crystal & symmetry & system & method & remark & result & measured \\
\hline
tetragonal BaAg$_2$SiSe$_4$ & #121 & - & DFT (LDA) & doubtful: it includes the strain energy of another functional's geometry & formation energy -0.73 eV/atom & - \\
w-aluminum nitride & - & oxygen-nitrogen pair (O$_{N}$–N$_{i}$) & PBE0 & O_N–N_i(+2) is lower with its parts further apart; the host may rearrange around O_N–N_i(+2); the host may rearrange around O_N–N_i(+1) & transition level above valence band (+2/+1) 1.11 eV & - \\
rhombohedral Na$_6$CoCl$_8$ & #166 & - & r2SCAN+U & - & hole mass (in the ab plane) 4.5 m_e; hole mass (along c) 4.5 m_e & - \\
orthorhombic RbSi$_2$O$_4$(OH) & #33 & - & DFT (r2SCAN) & - & quadrupole coupling size (H) 0.082 MHz; highest NQR line (H) 0.064 MHz & - \\
tetragonal Cu$_2$S (cuprous sulfide) & #96 & erbium on the copper site & hybrid DFT (HSE06) & further charges may be stable; 4f levels left out & transition level above valence band (+2/0) 1.39 eV; transition level below conduction band (+2/0) 0.35 eV & - \\
cubic SrTiF$_6$ (strontium hexafluorotitanate) & #225 & negative charge carriers (e⁻) & HSE06 with spin–orbit coupling & The electrons are so heavy that they may hop rather than move in bands, which the calculation assumes & highest power factor over relaxation time (300 K) 17 ×10¹⁰ W/(m K² s); highest power factor over relaxation time (600 K) 12 ×10¹⁰ W/(m K² s); highest power factor over relaxation time (900 K) 8.8 ×10¹⁰ W/(m K² s) & - \\
BaIr2Ga5 & Immm & on the lattice of BaNi2Ga5 & DFT (PBEsol) & - & density of states within about 0.2 eV of the Fermi level 0.421 states/eV per atom; shear modulus (Hill average) 39.21 GPa; Young's modulus (Hill average) 105.9 GPa; Poisson's ratio (Hill average) 0.351; longitudinal speed of sound in a polycrystal 4.083 km/s; transverse speed of sound in a polycrystal 1.958 km/s & - \\
tetragonal RbMnAs & #129 & - & r2SCAN+rVV10 & without LO-TO splitting & highest zone-center phonon frequency 226 cm-1 & - \\
monoclinic CsCl$_4$ & #14 & - & r2SCAN+rVV10 & - & formation energy -1.11 eV/atom & - \\
trigonal Cu$_2$HfP$_2$ & #164 & - & DFT (r2SCAN) & without LO-TO splitting & highest zone-center phonon frequency 360 cm-1 & - \\
TiFeCoSn & F-43m & - & DFT (r2SCAN) & - & wavelength (dip in reflectance) 630 nm; reflectance (dip in reflectance) 47 % & - \\
Zr6BI12 & R-3 & - & DFT (LDA) & doubtful: the average over energy may be far from the value at the Fermi level itself, and can even change the other way & density of states within about 0.4 eV of the Fermi level 0.188 states/eV per atom & - \\
trigonal Sr$_9$In$_3$O$_2$ & #147 & - & DFT (PBEsol) & - & density of states within about 0.4 eV of the Fermi level 0.822 states/eV per atom & - \\
orthorhombic Ba$_4$AgCuO$_6$ & #63 & - & DFT (r2SCAN) & - & elastic constant (C44) 40.4 GPa; elastic constant (C55) 33.0 GPa; elastic constant (C66) 34.9 GPa & - \\
tetragonal LaRuIrSi$_2$ & #119 & - & DFT (r2SCAN) & - & field gradient Vzz (Si) 2.35 ×10²¹ V/m²; field gradient's asymmetry (Si) 0.30 & - \\
Bi6AmO12 & R-3 & - & r2SCAN shifted to the HSE06 gap & - & refractive index at long wavelengths 2.67; electronic permittivity 7.16; refractive index at 589 nm 2.34; birefringence at long wavelengths 0.121; birefringence at 589 nm 1.022; onset of direct absorption at 1 per μm 1.16 eV & - \\
rhombohedral NaLi$_2$BiBr$_6$ & #146 & - & hybrid DFT (HSE06) & - & calculated smallest direct gap 4.434 eV & - \\
Mg3Zn4Se7 & R3 & - & DFT (PBEsol) & - & hole mass (harmonic mean over directions) 0.329 m_e; shear modulus (Hill average) 21.19 GPa; Young's modulus (Hill average) 56.52 GPa; elastic constant C11 90.32 GPa; elastic constant C12 42.34 GPa & - \\
orthorhombic Au$_2$SiSe$_3$ & #36 & - & DFT (PBEsol) & - & mean electron effective mass 0.31 m_e & - \\
La2Cu4ZnGa3 & P-4m2 & - & DFT (r2SCAN) & - & unscreened plasma energy of free electrons 4.39 eV; least unscreened plasma energy over polarisations 3.77 eV; lowest plasmon 13.05 eV; plasmonic quality −ε1/ε2 at 633 nm 0.53; sunlight absorbed by an opaque piece 35 %; daylight through a 10 nm film 34 % & - \\
monoclinic RbCuScCl$_6$ & #5 & - & r2SCAN+rVV10 shifted to the HSE06 gap & - & refractive index at 589 nm (at 41° from c) 1.67; refractive index at 589 nm (at 47° from a) 1.78; refractive index at 589 nm (along b) 1.80 & - \\
BaGa2GeO6 & R-3 & - & hybrid DFT (HSE06) & - & volume 13.8 Å³/atom & - \\
CaAg4Al8Si & P4mm & - & DFT (r2SCAN) & - & absorption of a small sphere in water (400 to 700 nm) 11 μm²/μm³; absorption of a small sphere in water (700 to 1350 nm) 7.6 μm²/μm³ & - \\
Sc6InGa & P4/mmm & - & DFT (r2SCAN) & - & formation energy -0.36 eV/atom & - \\
tetragonal Ag$_3$CuS$_2$ & #88 & -0.8% biaxial strain in the (001) plane & hybrid DFT (HSE06) & - & calculated band gap 1.96 eV & unstrained Ag3CuS2 (jalpaite, I41/amd): optical gap = 1.05 eV (optical reflectance) \\
NbIr$_3$ on top of BAs(110) & - & - & r2SCAN with HSE06 band edges & this method failed its lab check & electron barrier 1.53 eV; hole barrier 0.24 eV & - \\
triclinic BaAl$_2$SiSe$_6$ & #1 & - & MACE-MPA-0 (machine-learned potential) & - & lowest optical phonon at the zone centre (negative if imaginary) 40.80 cm⁻¹ & - \\
YPt4In6 & I-42m & - & DFT (r2SCAN) & - & wavelength (dip in reflectance) 700 nm; reflectance (dip in reflectance) 43 % & - \\
triclinic Mg$_4$In$_7$Sn & #2 & - & DFT (r2SCAN) & - & interband ε2 (3 eV) 5.0; interband ε2 (5 eV) 1.0 & - \\
monoclinic CaCeAg$_2$Br$_8$ & #10 & - & hybrid DFT (HSE06) & - & calculated least direct gap 1.16 eV; calculated band gap with spin-orbit coupling 1.04 eV; calculated least direct gap with spin-orbit coupling 1.04 eV & - \\
triclinic AuSbCl$_6$ & #2 & - & r2SCAN+rVV10 & - & electron density of states mass 2.5 m_e; effective density of conduction states at 300 K 1e+20 per cm³; distance to the next conduction band 2.79 eV; hole mass 1.7 m_e; hole density of states mass 2.5 m_e; effective density of valence states at 300 K 9.9e+19 per cm³ & - \\
monoclinic La$_5$Rh$_2$O$_{12}$ & #12 & - & DFT (r2SCAN) & - & hole mass (at 2° from a) 6.2 m_e; hole mass (along b) 9.2 m_e; hole mass (at 2° from the normal to the ab plane) 21 m_e & - \\